formula  symmetry  functional  result
LiTaO3  R-3c, No. 167  HSE06  unit-cell volume (hexagonal axes, 30 atoms) 317.1 Å³; volume per atom 10.57 Å³
Hf2ZrSn2S10  Cm, No. 8  rVV10  unit cell volume (Z = 2) 702.5 Å³; volume per atom 23.42 Å³
AgAl5  Pmmm, No. 47  PBEsol  cell volume V 97.64 Å³; number of formula units Z 1
Sn2HfGeP4  Cm, No. 8  PBE  conventional cell volume (16 atoms) 430.9 Å³
CeCo9Ge4  I4/mcm, No. 140  r2SCAN  conventional cell volume (56 atoms) 739.8 Å³; volume per atom 13.21 Å³
ZnCd3O8  R-3  r2SCAN  cell volume (hexagonal axes) 421.2 Å³; number of atoms in the cell 36
CrB-type ZrNi  -  SevenNet-0 (machine-learned potential)  cell volume (Z = 4) 134.3 Å³; volume per atom 16.79 Å³
BaCaMgAu2  I-4m2  PBEsol  conventional cell volume 270.6 Å³; number of formula units Z 2
In3GaN4  Cm  r2SCAN  cell volume V 231.5 Å³; number of formula units Z 2; volume per atom 14.47 Å³
Bi2Sb2Se3Te3  Pm, No. 6  LDA  unit cell volume (10 atoms) 292.5 Å³
Na2CaPbO4  C2/m, No. 12  r2SCAN  volume of the unit cell (16 atoms) 214.4 Å³; volume per atom 13.40 Å³
CuInSn  P4mm, No. 99  optB88-vdW  unit cell volume 131.0 Å³; number of atoms in the cell 6